Simulation summary

Task: estimate the r²SCAN result for orthorhombic ScHfPd₂Al₄ (space group No. 38).
Answer: total DOS at the Fermi energy calculated with SOC 0.22 per eV per atom

Task: estimate the r²SCAN result for monoclinic Sc₂Pt₂Al₃Ge (space group No. 8).
Answer: total DOS at the Fermi energy calculated with SOC 0.25 per eV per atom

Task: estimate the r²SCAN result for Ba2PdPt3 (space group R-3m).
Answer: total DOS at the Fermi energy calculated with SOC 0.32 per eV per atom

Q: What does r²SCAN give for orthorhombic Hf₂ZrCo (space group No. 62)?
A: The total DOS at the Fermi energy calculated with SOC is 1.20 per eV per atom and the E_coh (SOC) is 5.71 eV atom⁻¹.

Task: estimate the r²SCAN result for ZrMn6Sn4Ge2 (space group P6/mmm).
Answer: total DOS at the Fermi energy calculated with SOC 0.79 per eV per atom

Task: estimate the r²SCAN result for tetragonal Cu₃Au₄ (space group No. 139).
Answer: total DOS at the Fermi energy calculated with SOC 0.29 per eV per atom

Q: What does r²SCAN give for cubic Hf₄Fe₇Si₆ (space group No. 229)?
A: The total DOS at the Fermi energy calculated with SOC is 0.56 per eV per atom and the E_coh (SOC) is 5.45 eV atom⁻¹.

Task: estimate the r²SCAN+rVV10 result for rhombohedral Bi₂SeI (space group No. 166).
Answer: total DOS at the Fermi energy calculated with SOC 0.05 per eV per atom

Task: estimate the r²SCAN result for orthorhombic YSn₂ (space group No. 65).
Answer: total DOS at the Fermi energy calculated with SOC 0.37 per eV per atom

Task: estimate the r²SCAN result for rhombohedral HfTi₄S₈ (space group No. 166).
Answer: total DOS at the Fermi energy calculated with SOC 0.52 per eV per atom and E_coh (SOC) 5.34 eV atom⁻¹

Q: What does r²SCAN give for tetragonal RhPd₉Pt₂ (space group No. 123)?
A: The total DOS at the Fermi energy calculated with SOC is 1.46 per eV per atom.

Q: What does r²SCAN+rVV10 give for monoclinic Y₆Si₂AsTe₃ (space group No. 12)?
A: The total DOS at the Fermi energy calculated with SOC is 0.20 per eV per atom.

Task: estimate the r²SCAN result for tetragonal Ca₂Rh₃IrGa₄ (space group No. 115).
Answer: total DOS at the Fermi energy calculated with SOC 0.34 per eV per atom

Task: estimate the r²SCAN result for tetragonal FeCoIr₆ (space group No. 123).
Answer: total DOS at the Fermi energy calculated with SOC 0.82 per eV per atom and E_coh (SOC) 5.98 eV atom⁻¹

Q: What does r²SCAN give for monoclinic CrAu₅ (space group No. 12)?
A: The total DOS at the Fermi energy calculated with SOC is 0.30 per eV per atom.

Task: estimate the r²SCAN result for TaNbMoFe (space group F-43m).
Answer: total DOS at the Fermi energy calculated with SOC 0.48 per eV per atom

Task: estimate the r²SCAN result for Au12In3Sn (space group Pmm2).
Answer: total DOS at the Fermi energy calculated with SOC 0.30 per eV per atom

Task: estimate the r²SCAN result for tetragonal AgGa₅Bi (space group No. 123).
Answer: total DOS at the Fermi energy calculated with SOC 0.33 per eV per atom

Task: estimate the r²SCAN result for orthorhombic LaAc₃N₄ (space group No. 65).
Answer: total DOS at the Fermi energy calculated with SOC 0.07 per eV per atom

Task: estimate the r²SCAN result for cubic Sr₁₂Au₆Al (space group No. 204).
Answer: total DOS at the Fermi energy calculated with SOC 0.76 per eV per atom

Task: estimate the r²SCAN result for rhombohedral Ca₂Au₂Zn₁₅ (space group No. 166).
Answer: total DOS at the Fermi energy calculated with SOC 0.31 per eV per atom

Task: estimate the r²SCAN result for hexagonal YbRu₃B₂ (space group No. 191).
Answer: total DOS at the Fermi energy calculated with SOC 1.40 per eV per atom

Task: estimate the r²SCAN result for cubic La₃Pt₆Zn₂ (space group No. 229).
Answer: total DOS at the Fermi energy calculated with SOC 0.50 per eV per atom and E_coh (SOC) 5.10 eV atom⁻¹

Q: What does r²SCAN give for tetragonal Pd₄Te (space group No. 114)?
A: The total DOS at the Fermi energy calculated with SOC is 0.40 per eV per atom.